First-principles data

We ran r2SCAN on Sr2GaAl7 [#115] and found that its density of states N(E) averaged over approximately EF ± 0.4 eV is 0.233 states/eV per atom.
We ran HSE06 on Au7In2Ga2 [#12] and found that its density of states N(E) averaged over approximately EF ± 0.4 eV is 0.242 states/eV per atom.